r2SCAN meta-GGA gives hcp magnesium metal (P63/mmc) a magnetic moment of 0.00 μB/atom.
GGA-PBEsol predicts that RuRhAgCu (F-43m) has a formation energy of 0.58 eV/atom.
r2SCAN meta-GGA predicts that ThTi2Si2C (P4/mmm) has a volume of 16.5 Å³/atom.
r2SCAN meta-GGA predicts that Lu2ZrH2O4 (I4/mmm) has a computed band gap of 2.01 eV.
r2SCAN meta-GGA predicts that CsTl2LuF6 (R3) has a density of 6.57 g/cm³, an energy above competing phases of 24 meV/atom and a cohesive energy of 4.54 eV/atom.
HSE06 hybrid DFT predicts that SrSn2Cl6 (P3) has a computed band gap of 3.66 eV.
r2SCAN+D4 gives Bi3Al2Te3Br9 (Cm) a density of 4.81 g/cm³ and an energy above competing phases of 25 meV/atom.
DFT-LDA predicts that a two-dimensional crystal of arsenic mononitride (Cmc21) (2 layers) has a cleavage energy of 0.34 J/m2.